DFT (r2SCAN) predicts that ScRh2NiB (P4/mmm) (+3% (110) biaxial strain, out-of-plane dimension fixed) has a lowest optical phonon at the zone centre (negative if imaginary) of 89.21 cm⁻¹. r2SCAN+rVV10 shifted to the HSE06 gap gives Na2MgSnSe4 (C2) a computed onset above band gap of 0.09 eV, an onset of direct absorption at 10 per μm of 2.99 eV, a direct absorption at 589 nm of 0.00 per μm and an efficiency of an ideal solar cell 0.5 μm thick by direct absorption of 13.1 %. hybrid DFT (HSE06) predicts that a neutral Cu antisite on the As site (Cu_{As}) (4-fold site) in Ca3Cu2Ni2As4 (P-3m1) (33-site supercell) has a density of states within about 0.4 eV of the Fermi level of 0.265 states/eV per atom. r2SCAN+rVV10 gives Sr3As2 (I-42d) a hole mass (in the ab plane) of 0.68 m_e and a hole mass (along c) of 2.2 m_e. r2SCAN+rVV10 predicts that VNi2Ga (P4/mmm) has an energy of formation of -0.3 eV/atom. DFT (r2SCAN) gives Tm6RuO12 (R-3) (remark: 4f moments left out; the magnetic order is undecided) a net moment of 0.1 μB/atom. DFT (r2SCAN) predicts that CdCr4Se8 (F-43m) has a magnetisation of 0.40 T and a spin polarisation at Fermi level of 50 %. r2SCAN+rVV10 predicts that C6H4LiNO3 (C2/c) has an electron mass (at 5° from c) of 2.0 m_e, an electron mass (at 5° from the normal to the bc plane) of 3.2 m_e and an electron mass (along b) of 8.6 m_e. hybrid DFT (HSE06) gives Yb2O2Te (P-3m1) a sizes of the largest moments within atomic spheres (Yb) of 0.85 μB. DFT (r2SCAN) predicts that Ag2Ga10Sn (Fmmm) has an absorption of a small sphere in water (400 to 700 nm) of 4.3 μm²/μm³ and an absorption of a small sphere in water (700 to 1350 nm) of 1.1 μm²/μm³. AM05 predicts that a Pb-on-In substitution (Pb_{In}) in thortveitite-type indium disilicate (substituted fraction x = 1/6) has a computed widest gap near the Fermi level of 2.110 eV and a computed gap between filled and empty levels of 0.061 eV. DFT (r2SCAN) gives V3Fe2Pt3 (Immm) a shear modulus of 80.8 GPa, a Young's modulus of 212 GPa, a Poisson ratio of 0.31, a density of 12.7 g/cm³, a hydrostatic bulk modulus of 187 GPa and a universal anisotropy index of 1.9.